When K2Hg3Si2S8 [C2] is calculated with r2SCAN+rVV10, the average partial charge on potassium by Bader partitioning is 0.84 e, the average partial charge on mercury by Bader partitioning is 0.58 e, the average partial charge on silicon by Bader partitioning is 2.69 e and the average partial charge on sulfur by Bader partitioning is -1.10 e. We ran r2SCAN+rVV10 on PdNiTe₄ [#10] and found that its average partial charge on nickel by Bader partitioning is 0.09 e, its average partial charge on palladium by Bader partitioning is -0.18 e and its average partial charge on tellurium by Bader partitioning is 0.02 e.